| Formula | Space group | Theory | Effective hole mass along a direction tilted 7° from the c axis [mₑ] | Hole effective mass mh* at 7° from the (100) normal [mₑ] | m*h,b [mₑ] |
|---|---|---|---|---|---|
| SbO2H5Cl6 | C2/c | r²SCAN+rVV10 | 2.0 | 11 | 22 |